When La2FeWN5 [P4/mmm] is calculated with DFT-r2SCAN, the ΔE_f is -1.06 eV per atom.
We ran DFT-PBE on chalcopyrite CuAlTe2 and found that its lowest Γ-point phonon frequency excluding acoustic modes (imaginary reported as negative) is 57.16 cm-1.
We ran DFT-r2SCAN on RuAuCd2H2 [P4/mmm] and found that its ΔE_f is 0.03 eV per atom.
When BaTi2O5 [C2/m] is calculated with r²SCAN with independent particles and HSE06's gap, at 589 nm, the birefringence at 589 nm (if below the direct band gap) is 0.046 and the n at 589 nm (for ħω < direct E_g) is 2.25.